Q: What does rev-vdW-DF2 give for MnP-type nickel monosilicide (Pnma, orthorhombic)?
A: The elastic constant C33 is 233 GPa, the elastic constant C44 is 107 GPa and the elastic constant C66 is 128 GPa.

Q: What does DFT (r2SCAN) give for Th2SbTe (R-3m)?
A: The magnetic moment is 0.00 μB per atom.

Q: What does r2SCAN shifted to the HSE06 gap give for Ba$_2$CaCrN$_4$ (barium calcium chromium nitride) (Pmmn, orthorhombic)?
A: The refractive index at long wavelengths is 2.48, the electronic permittivity is 6.17, the refractive index at 589 nm is 2.71, the birefringence at long wavelengths is 0.070, the birefringence at 589 nm is 0.105 and the onset of direct absorption at 1 per μm is 2.43 eV.

Q: What does hybrid DFT (HSE06) give for hafnium at the zirconium position adjacent to lanthanum at the zirconium position in monoclinic zirconium oxide?
A: The net spin moment (charge +2) is 3 μB, the net spin moment (charge 0) is 1 μB and the net spin moment (charge -1) is 0 μB.

Task: estimate the DFT (r2SCAN) result for Gd$_3$ReO$_7$ (gadolinium rhenium oxide) (Cmcm, orthorhombic).
Answer: electron density of states mass 6.3 m_e, effective density of conduction states at 300 K 3.9e+20 per cm³, distance to the next conduction band of its spin 0.59 eV, hole mass 3.2 m_e, hole density of states mass 5.5 m_e and effective density of valence states at 300 K 3.2e+20 per cm³

Q: What does DFT (r2SCAN) give for intermetallic Ni$_2$RuPtAl$_4$ (R$\bar{3}$m, rhombohedral)?
A: The field gradient Vzz (Ni) is 0.44 ×10²¹ V/m², the field gradient's asymmetry (Ni) is 0.00, the quadrupole coupling size (Ni) is 1.71 MHz, the highest NQR line (Ni) is 0.857 MHz, the field gradient Vzz (Ru) is -4.36 ×10²¹ V/m² and the field gradient's asymmetry (Ru) is 0.00.

Q: What does DFT (r2SCAN) give for intermetallic LaScAg$_2$Sn$_2$ (P3m1, trigonal)?
A: The volume is 24.2 Å³ per atom.

Task: estimate the DFT (r2SCAN) result for Pd$_3$S (palladium sulfide) (Cmcm, orthorhombic).
Answer: nearest neighbours (Pd–S) 2.30 Å

Task: estimate the r2SCAN+rVV10 result for Ta6O13(TeO3)2 (P63/m).
Answer: energy above hull 0.0 meV/atom, cohesive energy 6.74 eV/atom, density 7.90 g/cm³ and formation energy with spin-orbit coupling -2.685 eV/atom

Q: What does DFT (r2SCAN) give for CaPtCuSi$_2$ (calcium platinum copper silicide) (I$\bar{4}$m2, tetragonal)?
A: The theoretical band gap with spin-orbit coupling is 0.00 eV.

Task: estimate the r2SCAN+rVV10 result for ordered Cs2Rb0.5Na0.5Sb (P-6m2, #187).
Answer: volume 48.2 Å³ per atom

Q: What does PET-OMat-S (machine-learned potential) give for RbNaTeBr$_6$ (P312, trigonal)?
A: The elastic constant C44 is 3.64 GPa, the Poisson's ratio (Hill average) is 0.343, the longitudinal speed of sound in a polycrystal is 1.934 km/s, the transverse speed of sound in a polycrystal is 0.946 km/s and the elastic Debye temperature is 91.50 K.